Computed values

Hf2SnS2Se4 (P3m1) / r2SCAN+D3(BJ) (remark: without LO-TO splitting) / ω_max(Γ): 331 cm⁻¹